Computed values

With r2SCAN meta-GGA, we obtain for Y$_{2}$GeO$_{4}$(CO$_{3}$) (P$\bar{1}$) an elastic tensor component C$_{24}$ of -9.9 GPa, an elastic tensor component C$_{25}$ of 5.1 GPa, an elastic tensor component C$_{26}$ of 11.7 GPa, an elastic tensor component C$_{34}$ of 9.8 GPa, an elastic tensor component C$_{35}$ of 6.8 GPa and an elastic tensor component C$_{36}$ of 3.0 GPa. Calculations on ordered PbS$_{0.5}$Se$_{0.25}$Te$_{0.25}$ (P4mm) with DFT-LDA (remark: doubtful: it includes the strain energy of another functional's geometry) yield a formation energy per atom of -0.46 eV atom⁻¹. With r2SCAN+rVV10, we obtain for Cu(C$_{4}$H$_{4}$N$_{2}$)(SCN) (P2$_{1}$) a mean Bader basin volume V$_{Bader}$ of Cu of 13.8 Å³, a mean Bader basin volume V$_{Bader}$ of C of 10.4 Å³, a mean Bader basin volume V$_{Bader}$ of N of 14.8 Å³, a mean Bader basin volume V$_{Bader}$ of H of 5.7 Å³ and a mean Bader basin volume V$_{Bader}$ of S of 23.7 Å³. Calculations on LaIn$_{2}$ (Cmmm) (on the lattice of CeIn2) with SevenNet-l3i5 (machine-learned potential) yield an incompressibility of 64 GPa. With r2SCAN + spin-orbit coupling, we obtain for AlPSeS$_{3}$ (P1) a SOC-induced valence-band spin splitting of 0.00 meV, a valence-band spin-splitting strength α$_{v}$ of 0.07 eV Å and a spin splitting of the conduction band of 0.00 meV. With r2SCAN + spin-orbit coupling, we obtain for electrons as charge carriers in rhombohedral KNbO$_{3}$ (R3m) a Seebeck coefficient S at T = 300 K and doping concentration 1e+18 cm⁻³ of -587 μV/K, a Seebeck coefficient S at T = 300 K and doping concentration 1e+19 cm⁻³ of -391 μV/K, a Seebeck coefficient S at T = 300 K and doping concentration 1e+20 cm⁻³ of -209 μV/K and a Seebeck coefficient S at T = 300 K and doping concentration 1e+21 cm⁻³ of -91 μV/K. With r2SCAN+rVV10, we obtain for AgGeTeS glass (atomic ratio Ag:Ge:Te:S = 15:9:56:20) (remark: a learned potential made the glass) a density ρ of 5.63 g/cm^3. With r2SCAN meta-GGA, we obtain for TaVB4 (Immm) a magnetic moment of 0.00 μ_B/atom.